DFT results

Zr₂AlC MAX phase, element: Al; r²SCAN, harmonic, at constant volume; molar heat capacity at constant volume at 298 K (harmonic, r²SCAN) 83.6 J/(mol K)